crystal	symmetry	theory	result
Cu3Pb	Pmmn	r2SCAN meta-GGA	volume of the conventional unit cell 124.3 Å³; number of formula units Z 2
Fe8CoBa4O17	C2, #5	PBE+U	volume of the conventional unit cell (60 atoms) 825.6 Å³; volume per atom 13.76 Å³